Computed values

[DFT (r2SCAN)] jeppeite (potassium hexatitanate) (space group C2/m), 300 K: median free path (heat carriers) = 20 nm, median speed (heat carriers) = 3.4 km/s, median lifetime (heat carriers) = 5.0 ps
[DFT (r2SCAN)] O6SeSrV (space group P-31c), 600 K: median free path (heat carriers) = 9.3 nm, median speed (heat carriers) = 3.2 km/s, median lifetime (heat carriers) = 2.7 ps
[r2SCAN+U] β-LFP, 600 K: median free path (heat carriers) = 8.6 nm, median speed (heat carriers) = 3.5 km/s, median lifetime (heat carriers) = 2.3 ps
[r2SCAN+rVV10] PbSb2Te4 (space group R-3m), 300 K: median free path (heat carriers) = 8.8 nm, median speed (heat carriers) = 1.2 km/s, median lifetime (heat carriers) = 7.8 ps
[DFT (r2SCAN)] disodium tellurite (space group P2_1/c), 300 K: median free path (heat carriers) = 15 nm, median speed (heat carriers) = 2.4 km/s, median lifetime (heat carriers) = 6.3 ps
[r2SCAN+rVV10] PtSeS (space group C2/m), at 600 K: median free path (heat carriers) = 95 nm, median speed (heat carriers) = 2.6 km/s, median lifetime (heat carriers) = 28 ps
[r2SCAN+rVV10] hexagonal lanthanum(III) chloride (space group P6_3/m), 300 K: median free path (heat carriers) = 19 nm, median speed (heat carriers) = 2.1 km/s, median lifetime (heat carriers) = 7.3 ps
[r2SCAN+U] Rb2NaMnF6 (space group I4/mmm), at 300 K: median free path (heat carriers) = 12 nm, median speed (heat carriers) = 2.3 km/s, median lifetime (heat carriers) = 4.7 ps
[DFT (r2SCAN)] ZnSiTeO6 (space group P-31c), at 300 K: median free path (heat carriers) = 28 nm, median speed (heat carriers) = 3.8 km/s, median lifetime (heat carriers) = 7.8 ps
[DFT (r2SCAN)] Nowotny–Juza AsCdLi, 300 K: median free path (heat carriers) = 200 nm, median speed (heat carriers) = 2.4 km/s, median lifetime (heat carriers) = 67 ps
[DFT (r2SCAN)] AgCr2S4 (space group Fd-3m), at 300 K: median free path (heat carriers) = 73 nm, median speed (heat carriers) = 2.2 km/s, median lifetime (heat carriers) = 31 ps